DFT results

| Formula | Space group | Case | Method | Remark | Result |
|---|---|---|---|---|---|
| RbKCaSnO₄ | P2/m | - | r2SCAN+D3(BJ) | - | average electronic part of the relative permittivity 3.409; polarization-averaged long-wavelength refractive index 1.847 |
| CaBiAsO6 | P312 | -1% biaxial strain in the (11-20) plane | WC | - | calculated bandgap 1.80 eV |
| Ca₇Mg₂N₆ | C2/m | temp. 300 K | r²SCAN | - | median free path of the heat carriers 6.0 nm; median velocity of the phonons responsible for heat conduction 3.9 km/s; median phonon scattering time for heat-carrying modes 1.4 ps |
| LiMn₅I₁₂ | C2/m | - | r2SCAN+U+rVV10 | - | Vzz at the Li nucleus 0.00 ×10²¹ V/m² |
| SrAlRuO₆ | P312 | - | r2SCAN shifted to the HSE06 gap | - | calculated absorption onset energy minus bandgap 0.00 eV; direct absorption edge (α = 10 μm⁻¹) 1.39 eV; theoretical maximum power conversion efficiency of a 0.5 μm thick solar cell from direct absorption 33.4 % |
| BaLaGe₂ | Cmcm | - | r²SCAN | - | Vzz at the Ba nucleus -6.78 ×10²¹ V/m²; EFG asymmetry (Ba) 0.52; abs(CQ) for Ba 38.7 MHz; highest-frequency Ba NQR line 20.2 MHz; Vzz at the La nucleus 9.27 ×10²¹ V/m²; EFG asymmetry (La) 0.27 |
| Sc₃Rh₂PdSn₃ | P6̄2m | - | r²SCAN | - | σ_abs/V for a small spherical nanoparticle in water at λ = 400–700 nm 12 μm²/μm³; σ_abs/V for a small spherical nanoparticle in water at λ = 700–1350 nm 4.4 μm²/μm³ |
| In₇AlSb₈ | F4̄3m | temp. 600 K | r2SCAN+rVV10 | - | cubic-to-harmonic force ratio in percent at classical thermal displacements 26; percentage contribution of four-phonon processes to the scattering of heat-carrying phonons 31 |
| YRhB4 | Pbam | - | r²SCAN | - | bulk modulus K 220 GPa |
| Si/Si0.6875Ge0.3125 on Si0.65625Ge0.34375(001) | - | - | HSE06 + SOC | - | conduction band lineup (Si₀.₆₈₇₅Ge₀.₃₁₂₅ measured from Si) 0.252 eV; valence band lineup (Si measured from Si₀.₆₈₇₅Ge₀.₃₁₂₅) -0.165 eV; calculated energy gap of Si 0.896 eV; calculated energy gap of Si₀.₆₈₇₅Ge₀.₃₁₂₅ 0.984 eV |
| VPd6Tl | P4/mmm | - | r²SCAN | - | ρ × λ (worst axis) 44.5 ×10⁻¹⁶ Ω m² |
| Sr₅Pd₂Zn₅ | C2/m | - | r²SCAN | - | Drude plasma energy ħΩ_p 3.47 eV; vF,rms 4.82 ×10⁵ m/s; figure of merit ρ0λ 21.8 ×10⁻¹⁶ Ω m²; lowest plasma frequency ωp 3.08 eV; maximum plasma frequency 3.77 eV; ρ0λ along the best axis 18.0 ×10⁻¹⁶ Ω m² |
| Cu₃TaTe₃Se | R3m | holes | HSE06 + SOC | - | peak thermoelectric power factor per relaxation time at 300 K 5.0 ×10¹⁰ W/(m K² s); peak thermoelectric power factor per relaxation time at 600 K 17 ×10¹⁰ W/(m K² s); peak thermoelectric power factor per relaxation time at 900 K 29 ×10¹⁰ W/(m K² s) |
| Sc2Hf3N4 | P-3m1 | - | r²SCAN | - | phonon free energy at 50 K 61 meV atom⁻¹; phonon free energy at 100 K 59 meV atom⁻¹; phonon free energy at 200 K 50 meV atom⁻¹; phonon free energy at 298 K 33 meV atom⁻¹; phonon free energy at 600 K -57 meV atom⁻¹; phonon free energy at 1000 K -232 meV atom⁻¹ |
| P63/mmc C(0001) on P63/mmc GaSe(0001) | - | - | r2SCAN+rVV10 | - | shortest interfacial contact distance 3.57 angstrom; dipole potential step across the interface -0.223 eV |
| Bi4WO8Te | Ima2 | (510) surface | r²SCAN | - | surface energy per unit area 0.53 J m-2 |
| Pb₃(IO₃)₂Cl₄ | C2/c | - | r²SCAN | - | VB1–VB2 splitting 0.00 eV |
| HfPtSn | F4̄3m | - | r2SCAN0 | - | calculated smallest direct gap 3.38 eV |
| ZnSnP₂(100) [I4̄2d]/InGaAs₂(001) [P4̄m2] [zincblende (100)] stack | - | - | r2SCAN+rVV10 with HSE06 band edges | not checked against measurements | valence band lineup (ZnSnP₂ measured from InGaAs₂) -0.32 eV; conduction band lineup (ZnSnP₂ measured from InGaAs₂) 0.84 eV |
| o-HfO₂ | Pca2₁ | Sc substituting for Hf paired with Ti substituting for Hf | HSE06 | the host may rearrange around Sc_Hf–Ti_Hf(+2); the host may rearrange around Sc_Hf(+1); the host may rearrange around Ti_Hf(+2) | pair binding energy (positive means attraction) for Fermi level at the host's own trapped hole's level -0.05 eV |
| amorphous 55.6TiO₂–23.5Ta₂O₅–21BaO (mol%) | - | - | r2SCAN+rVV10 | a learned potential made the glass; this method failed its lab check; its conductivities tend to be low | 600 K thermal conductivity by the Allen-Feldman (AF) method 0.829 W m-1 K-1 |
| V₇Cr | I4/mmm | - | HSE06 | - | lowest optical-branch frequency at the BZ center (negative for an imaginary mode) 106.4 cm⁻¹ |
| C₁₄H₁₉N | P1̄ | - | r²SCAN | - | electronic band gap at the r2SCAN level without SOC 3.74 eV |
| B2 LaTl | - | - | r²SCAN | - | La 5d contribution to N(EF) in states per eV per La atom 1.03; La 4f contribution to N(EF) in states per eV per La atom 0.063; Tl 6s contribution to N(EF) in states per eV per Tl atom 0.030; Tl 6p contribution to N(EF) in states per eV per Tl atom 0.28 |